DFT results

| Crystal | Functional | Remark | Inverse interface capacitance with frozen ions [m²/F] | Added equivalent oxide thickness with frozen ions [Å] |
|---|---|---|---|---|
| epitaxial strontium titanate/germanium(001) interface, with 4 added O atoms | r²SCAN+rVV10 | an idealized interface; not checked against measurements | 9.5 | 3.3 |
| triclinic HZO(110)/cubic iridium(111) interface | r²SCAN+rVV10 | an idealized interface; this method failed its lab check | -0.5 | -0.2 |
| rhombohedral gallium oxide (0001)/hexagonal cobalt(0001) interface | r²SCAN+rVV10 | an idealized interface; this method failed its lab check | -1.2 | -0.4 |
| F-43m BN(110) on Pm-3m FeCo(110) | r²SCAN+rVV10 | an idealized interface; this method failed its lab check | -1.4 | -0.5 |